DFT results

According to DFT-PBE, NaAuF4 in I4/mcm has a volume of the conventional unit cell of 360.7 Å³ and a number of atoms in the cell of 24. According to PET-OMAD-S (machine-learned potential), PbGe₃ in No. 12 has a volume of the conventional unit cell (Z = 4) of 433.2 Å³.